r2SCAN+rVV10 run on Ba₄Sb₄Se₁₁ [Pnnm, No. 58] finished: band centre from the valence band top (filled shells, Se 4p) = -2.15 eV
r2SCAN+rVV10 run on Rb2NaLuCl6 [Fm-3m] finished: band centre from the valence band top (filled shells, Cl 3p) = -1.13 eV
r²SCAN run on K₃(B₁₂H₁₂)Cl [R-3m, No. 166] finished: band centre from the valence band top (filled shells, Cl 3p) = -0.21 eV
r2SCAN+rVV10 run on K₃La₃SnS₈ [R-3m, No. 166] finished: band centre from the valence band top (filled shells, Sn 5s) = -6.80 eV, electrons per atom (filled shells, Sn 5p) = 1.9, electrons per atom (filled shells, S 3p) = 4.9, band centre from the valence band top (filled shells, S 3p) = -1.05 eV
r²SCAN run on Cu₂ZnHfS₄ [I-42m, No. 121] finished: band centre from the valence band top (filled shells, S 3p) = -3.68 eV